Simulation summary

- LaMgPdSn2 (space group I-4m2): r2SCAN meta-GGA N_5d(E_F) of La in states/(eV·La atom) 0.48, N_4f(E_F) of La in states/(eV·La atom) 0.071, N_4d(E_F) of Pd in states/(eV·Pd atom) 0.15, N_5s(E_F) of Sn in states/(eV·Sn atom) 0.019, N_5p(E_F) of Sn in states/(eV·Sn atom) 0.24
- BaPd3Au9 (space group C2/m): r2SCAN meta-GGA N_5d(E_F) of Ba in states/(eV·Ba atom) 0.24, N_4d(E_F) of Pd in states/(eV·Pd atom) 0.32, N_5d(E_F) of Au in states/(eV·Au atom) 0.091
- V3S5 (space group P-1): r2SCAN meta-GGA N_3d(E_F) of V in states/(eV·V atom) 0.69, N_3p(E_F) of S in states/(eV·S atom) 0.13
- La4BiSb2 (space group I-42d): r2SCAN+rVV10 N_5d(E_F) of La in states/(eV·La atom) 1.56, N_4f(E_F) of La in states/(eV·La atom) 0.12, N_6s(E_F) of Bi in states/(eV·Bi atom) 0.008, N_6p(E_F) of Bi in states/(eV·Bi atom) 0.15, N_5s(E_F) of Sb in states/(eV·Sb atom) 0.009, N_5p(E_F) of Sb in states/(eV·Sb atom) 0.14